Sr$_3$H$_5$Br in Cmcm, orthorhombic | r2SCAN | V$_{zz}$(Br): -2.14 ×10²¹ V/m² | η$_Q$(Br): 0.18 | absolute value of the nuclear quadrupole coupling constant of bromine: 16.0 MHz | maximum bromine nuclear quadrupole resonance (NQR) frequency: 8.03 MHz
CuScF$_5$ in C2/c, monoclinic | r²SCAN+U | V$_{zz}$(Cu): -22.1 ×10²¹ V/m² | η$_Q$(Cu): 0.34 | absolute value of the nuclear quadrupole coupling constant of copper: 117 MHz | maximum copper nuclear quadrupole resonance (NQR) frequency: 59.9 MHz | V$_{zz}$(Sc): -2.18 ×10²¹ V/m² | η$_Q$(Sc): 0.13